Computed values

* C2H6MgO6 [P2_1/c]: r²SCAN+rVV10 average on-site force constant of Mg 181 N/m, average on-site force constant of H 245 N/m, average on-site force constant of C 942 N/m, average on-site force constant of O 477 N/m
* ScRu2Bi [Fm-3m]: r²SCAN per-atom electron population of the occupied Bi(6p) states 3.2, band center ε_6p − EF of occupied Bi states -5.20 eV
* Hf3TaCN3 [Pmmm]: MACE-MPA-0 (machine-learned potential) min. optical phonon freq. at Γ (imag. as negative) 63.86 cm⁻¹
* Sc2AsTe [R-3m]: r²SCAN ρλ figure of merit along the worst transport axis 36.9 ×10⁻¹⁶ Ω m²
* LiAgHgTaTe4 [P222]: GGA-PBEsol E_f -0.21 eV/atom
* C14H15NO2 [Aea2]: r²SCAN+rVV10 shifted to the HSE06 gap direct-transition absorption onset at α = 1 × 10⁴ cm⁻¹ 3.42 eV, computed onset energy in excess of the band gap Eg 0.04 eV, direct-transition absorption onset at α = 10 × 10⁴ cm⁻¹ 3.93 eV, α at 589 nm (direct transitions only) 0.00 per μm, limiting efficiency of a 0.5-micrometre-thick solar cell based on the direct absorption spectrum 1.6 %
* Ca2La4As3N2 [I4/mmm], O_i (q = 0), 33-atom supercell, referenced to the pure elements: DFT-LDA (remark: doubtful: it includes the strain energy of another functional's geometry) defect formation enthalpy ΔHf -3.32 eV
* CaMg7Ni5 [Imm2]: r²SCAN average Bader charge of Ca 1.27 e, average Bader charge of Mg 1.34 e, average Bader charge of Ni -2.14 e
* CaYCu2Si2 [P-3m1]: r²SCAN electric field gradient (EFG) Vzz at calcium nuclei -1.09 ×10²¹ V/m², η of the EFG at Ca 0.00, magnitude of CQ(Ca) 1.08 MHz, highest nuclear quadrupole resonance frequency of calcium 0.231 MHz, electric field gradient (EFG) Vzz at yttrium nuclei -1.19 ×10²¹ V/m², η of the EFG at Y 0.00
* Fd-3m YNi2(110) on Pm-3m K3AuO(110): r²SCAN+rVV10 with HSE06 band edges (remark: this method failed a lab check: a barrier's change between two metals on one substrate) n-type Schottky barrier height 0.00 eV, p-type Schottky barrier height 1.41 eV
* MgCu5Au6 [Immm]: r²SCAN electric field gradient (EFG) Vzz at magnesium nuclei -0.13 ×10²¹ V/m², magnitude of CQ(Mg) 0.647 MHz, highest nuclear quadrupole resonance frequency of magnesium 0.194 MHz
* Ca4Ag2Zn [R-3m]: r²SCAN C11 44.6 GPa, C12 24.9 GPa, C13 23.5 GPa, C33 46.5 GPa, C44 14.9 GPa, C14 2.3 GPa
* BaNi2 [P21/m]: r²SCAN+rVV10 magnetization 0.16 T, electron spin polarisation at εF -16 %
* perovskite YGaO3 [Pnma], (001) face, terminated by O over 2 O and Y: r²SCAN E_surf 1.56 J/m^2
* ZrAg4 [I4/m]: rVV10 density of states within about 0.4 eV of the Fermi energy 0.510 states/eV per atom
* rhombohedral Ba2BiSbO6(10-11) grown on trigonal MgAl2C2(0001): r²SCAN+rVV10 with HSE06 band edges valence band discontinuity ΔEv (positive if higher in Ba2BiSbO6) -1.32 eV, conduction band discontinuity ΔEc (positive if higher in Ba2BiSbO6) -1.14 eV